[MS1] YbPdCu4 (F-43m, No. 216): cell volume V = 328.3 Å³, number of formula units Z = 4
[DFT (r2SCAN)] Cu2Te2O5Cl2 (P-4, No. 81): cell volume = 374.4 Å³, number of atoms in the cell = 22
[DFT (r2SCAN)] RbGdHf2O6 (Cmc21, No. 36): volume of the conventional unit cell = 550.4 Å³, number of formula units Z = 4
[DFT (PBEsol)] iron pyrite (FeS2): unit-cell volume (Z = 4) = 150.9 Å³